- P4₁2₁2 SiO₂ (101) on P6₃/mmc BN (0001): r²SCAN+rVV10 with HSE06 band edges VBO (SiO₂ relative to BN) -2.64 eV, CBO (SiO₂ relative to BN) -0.606 eV
- trigonal MnZnS₂ (#156), collinear AFM, moments changing sign from one (10-10) plane to the next: GGA-PBEsol maximum atom-resolved spin moment 3.985 μ_B, total energy relative to the ferromagnetically initialized calculation -256.8 meV per Mn atom